Computed values

HSE gives Fr₂Pd₃S₄ [Fmmm, no. 69] a calculated direct band gap of 2.49 eV, a calculated energy gap including spin-orbit interaction of 2.35 eV and a calculated minimum direct band gap with spin-orbit coupling of 2.49 eV.